[PBEsol+DMFT] YPd₂Zn (space group #51): linear specific heat coefficient γ = 4.792 mJ/(mol K²)
[DFT (r2SCAN)] Ni₂Ga with bismuth occupying 2 out of 8 gallium sites (remark: it fails the test of stability): volume change on formation from the elements = -16.8 %, formation energy relative to the pure elements = -0.139 eV/atom, decomposition energy (compound minus competing phases) = 0.13 eV/atom
[DFT (r2SCAN)] YCuAu (space group #63): energy above the ground-state hull = 68 meV/atom, cohesive energy Ec = 4.39 eV/atom, electronic DOS g(EF) = 0.44 per eV per atom, bare electronic specific heat coefficient γ = 3.09 mJ/(mol K²), mass per unit volume = 9.85 g/cm³, formation energy with SOC = -0.589 eV/atom
[r2SCAN+rVV10] amorphous Al50Si50 oxynitride with 7% N (remark: a learned potential made the glass): lattice vibrational entropy at 300 K = 1.61 k_B per atom, ZPVE = 98.8 meV/atom
[r2SCAN+rVV10] Na₃Tl₂NbSe₆ (space group #12): energy above the ground-state hull = 23 meV/atom, cohesive energy Ec = 3.46 eV/atom, electronic DOS g(EF) = 0.13 per eV per atom, bare electronic specific heat coefficient γ = 3.8 mJ/(mol K²), mass per unit volume = 5.91 g/cm³, formation energy with SOC = -0.858 eV/atom
[DFT (r2SCAN)] SrMgIn3 (space group I-4m2): energy above the ground-state hull = 0.0 meV/atom, cohesive energy Ec = 2.58 eV/atom, electronic DOS g(EF) = 0.23 per eV per atom, bare electronic specific heat coefficient γ = 2.75 mJ/(mol K²), mass per unit volume = 5.43 g/cm³
[PBEsol+DMFT at 600 K with a fixed double counting] Ti₃WMo₂B₄ (space group #38): spectral weight on magnetic ions normalised to the total at the poorer edge of the DMFT energy gap, assigned 0 if there is no gap or a broad band sets it = 0.00 %, electronic heat capacity coefficient by DMFT = 9.39 mJ/(mol K²)
[PBEsol+DMFT] Zr2TiVN4 (space group P3m1), on the lattice of Zr2TiNbN4: linear specific heat coefficient γ = 16.840 mJ/(mol K²)
[DFT (r2SCAN)] YCo₂Si₂ (space group #139): energy above the ground-state hull = 0.0 meV/atom, cohesive energy Ec = 5.34 eV/atom, electronic DOS g(EF) = 0.42 per eV per atom, bare electronic specific heat coefficient γ = 5.00 mJ/(mol K²), mass per unit volume = 6.05 g/cm³
[DFT (r2SCAN)] TcRu₃ (space group #194): energy above the ground-state hull = 0.0 meV/atom, cohesive energy Ec = 6.36 eV/atom, electronic DOS g(EF) = 0.73 per eV per atom, bare electronic specific heat coefficient γ = 6.88 mJ/(mol K²), mass per unit volume = 12.21 g/cm³
[DFT (r2SCAN)] V₆RhPd (space group #200): energy above the ground-state hull = 13 meV/atom, cohesive energy Ec = 4.95 eV/atom, electronic DOS g(EF) = 1.01 per eV per atom, bare electronic specific heat coefficient γ = 18.96 mJ/(mol K²), mass per unit volume = 7.90 g/cm³
[r2SCAN+rVV10] SbSe2 (space group C2/m): vib. entropy (50 K) = 22.5 J/(mol K), vib. entropy (100 K) = 54.6 J/(mol K), vib. entropy (200 K) = 99.0 J/(mol K), vib. entropy (298 K) = 127.2 J/(mol K), vib. entropy (600 K) = 178.5 J/(mol K), vib. entropy (1000 K) = 216.6 J/(mol K)
[DFT (r2SCAN)] Ca₂Zn₇In (space group #115): energy above the ground-state hull = 48 meV/atom, cohesive energy Ec = 1.96 eV/atom, electronic DOS g(EF) = 0.42 per eV per atom, bare electronic specific heat coefficient γ = 9.8 mJ/(mol K²), mass per unit volume = 5.56 g/cm³
[DFT (r2SCAN)] IrPd₃Sn₄ (space group #6): energy above the ground-state hull = 2 meV/atom, cohesive energy Ec = 4.50 eV/atom, electronic DOS g(EF) = 0.26 per eV per atom, bare electronic specific heat coefficient γ = 4.80 mJ/(mol K²), mass per unit volume = 10.64 g/cm³, formation energy with SOC = -0.433 eV/atom
[DFT (r2SCAN)] Hf3VRu2 (space group P4/mmm): energy above the ground-state hull = 0.0 meV/atom, cohesive energy Ec = 6.66 eV/atom, electronic DOS g(EF) = 0.23 per eV per atom, bare electronic specific heat coefficient γ = 3.24 mJ/(mol K²), mass per unit volume = 12.5 g/cm³, formation energy with SOC = -0.615 eV/atom
[DFT (r2SCAN)] Y₃Co₂Sn₄ (space group #12): energy above the ground-state hull = 37 meV/atom, cohesive energy Ec = 4.43 eV/atom, electronic DOS g(EF) = 0.46 per eV per atom, bare electronic specific heat coefficient γ = 9.90 mJ/(mol K²), mass per unit volume = 6.95 g/cm³, formation energy with SOC = -0.556 eV/atom